| crystal | space group | system | functional | electronic heat capacity coefficient γ [mJ/(mol K²)] |
|---|---|---|---|---|
| ScIrCoGe | F-43m, no. 216 | 20 GPa | PBEsol+DMFT | 23.572 |